PdCuGe (palladium copper germanide) [C2/m] | r²SCAN | colour CIELAB (L*): 82 | colour CIELAB (a*): 0.00 | colour CIELAB (b*): 4 | colour CIELAB (C*): 4
Nb3Ag [Pm-3n] | optB88-vdW | volume: 18.0 Å³ per atom
intermetallic Hf3TiV8 [Cm], (101) slab | r²SCAN | surface energy: 2.06 J/m²
BaPdO3 (barium palladium oxide) [P63/mmc] | r²SCAN | computed least direct gap: 2.06 eV
intermetallic TiSn [P63/mmc] | AM05 | density of states within about 0.2 eV of the Fermi level: 0.856 states/eV per atom | mean Fermi velocity: 2.455 10⁵ m/s
Cs4InI5 (cesium indium iodide) [I4], (100) slab | r²SCAN+rVV10 | surface energy: 0.16 J/m²
tetragonal Ta5Si3(110) on a tetragonal TeO2(110) substrate | r²SCAN+rVV10 (remark: this method failed a lab check: work of separation) | work of separation: 3.89 J/m²
Sr2Pb2SmCu3O8 [P4/mmm] | r²SCAN | density: 7.60 g/cm³